Calculated properties

With GGA-PBE, we obtain for MnNiP (Pnma) a unit cell volume of 136.5 Å³, a number of atoms in the cell of 12 and a volume per atom of 11.37 Å³.
Calculations on CuAlTe2 (I-42d) with r²SCAN yield a unit cell volume (16 atoms) of 438.4 Å³ and a volume per atom of 27.40 Å³.
Calculations on MoIrNiZn (I-4m2) with DFT-LDA yield a unit cell volume (Z = 2) of 103.5 Å³.
With r²SCAN, we obtain for La2Ir12P7 (P-6) a unit cell volume (21 atoms) of 321.1 Å³.
With vdW-DF-cx, we obtain for SiSe (C2/m) a unit cell volume of 804.5 Å³ and a number of atoms in the cell of 32.
Calculations on CuNi2Se6 (Pbca) with r²SCAN yield a unit cell volume of 666.4 Å³ and a number of atoms in the cell of 36.
Calculations on LuNiO3 (Pnma) with r2SCAN+rVV10 yield a unit cell volume of 202.0 Å³ and a number of formula units Z of 4.
Calculations on PdAl (P213) with EAM (force field) yield a unit cell volume of 128.7 Å³, a number of formula units Z of 4 and a volume per atom of 16.09 Å³.
Calculations on K2CuAuI6 (I4/mmm) with DFT-LDA yield a unit cell volume of 694.5 Å³ and a number of atoms in the cell of 20.
With r2SCAN+D3(BJ), we obtain for VSn (Cmmm) a unit cell volume of 232.7 Å³, a number of formula units Z of 6 and a volume per atom of 19.39 Å³.
With r2SCAN+U, we obtain for K5UBr8 (I-4) a unit cell volume of 910.8 Å³ and a number of formula units Z of 2.
With BLYP, we obtain for ordered Sc0.8In0.2N (I4/mmm) a unit cell volume (20 atoms) of 244.4 Å³.
Calculations on Ni3AgIn2Bi (Cm) with r²SCAN yield a unit cell volume of 249.6 Å³ and a number of formula units Z of 2.
With r2SCAN+SOC, we obtain for Mg2NbZn3 (P4/mmm) a unit cell volume (6 atoms) of 99.23 Å³ and a volume per atom of 16.54 Å³.
With r²SCAN, we obtain for AgNbF6 (R-3) a unit cell volume (hexagonal axes, Z = 3) of 386.4 Å³.
Calculations on ordered AgBr0.5I0.5 (P4/mmm) with r²SCAN yield a unit cell volume of 106.0 Å³, a number of atoms in the cell of 4 and a volume per atom of 26.50 Å³.
With r2SCANh, we obtain for Sr16Ti6IrTaO32 (P4/mmm) a unit cell volume of 765.0 Å³ and a number of atoms in the cell of 56.
Calculations on LaGeTeO6 (P312) with MACE-MPA-0 (machine-learned potential) yield a unit cell volume (9 atoms) of 126.7 Å³.
With GGA-PBEsol, we obtain for Na2N2Cl (C2/m) a unit cell volume (Z = 2) of 167.1 Å³.
With r²SCAN, we obtain for Ti6CSb (R-3) a unit cell volume (hexagonal axes, Z = 3) of 389.8 Å³ and a volume per atom of 16.24 Å³.
Calculations on rhombohedral KIO3 with r2SCAN0 yield a unit cell volume (hexagonal axes, 15 atoms) of 264.8 Å³.
Calculations on Pt2Ag2B (P4/mbm) with r²SCAN yield a unit cell volume (Z = 2) of 153.2 Å³.
With r²SCAN, we obtain for ordered Hf0.5Zr0.5O2 (I-4m2) a unit cell volume (12 atoms) of 170.2 Å³ and a volume per atom of 14.18 Å³.
Calculations on Sc2ZnIn (Fm-3m) with r²SCAN yield a unit cell volume (Z = 4) of 327.7 Å³.
Calculations on TaSi4C3Ge2 (Cm) with r²SCAN yield a unit cell volume of 285.5 Å³ and a number of atoms in the cell of 20.
Calculations on Ta3Nb2W (Cmmm) with r²SCAN yield a unit cell volume of 211.2 Å³, a number of formula units Z of 2 and a volume per atom of 17.60 Å³.
Calculations on NiAs-type FeSb with r²SCAN yield a unit cell volume of 73.88 Å³ and a number of atoms in the cell of 4.
Calculations on Ba2AlTaO6 (Fm-3m) with GGA-PBEsol yield a unit cell volume (Z = 4) of 505.2 Å³.
Calculations on MgScZnGa (Pmmm) with HSE yield a unit cell volume of 73.31 Å³, a number of atoms in the cell of 4 and a volume per atom of 18.33 Å³.
With r²SCAN, we obtain for Dy2Au2Sn (P42/mnm) a unit cell volume (20 atoms) of 462.0 Å³.
With GGA-PBEsol, we obtain for KHSe (Ama2) a unit cell volume (Z = 4) of 407.4 Å³.
With GGA-PBEsol, we obtain for ordered Sn0.2Ge0.8Se0.1S0.5Te0.4 (Amm2) a unit cell volume of 949.9 Å³ and a number of atoms in the cell of 40.